Q: What does r2SCAN give for CaRu2GaP (space group I4mm)?
A: The ratio of absorption cross-section to particle volume for a small sphere suspended in water at wavelengths of 400 to 700 nm is 16 μm²/μm³ and the ratio of absorption cross-section to particle volume for a small sphere suspended in water at wavelengths of 700 to 1350 nm is 5.8 μm²/μm³.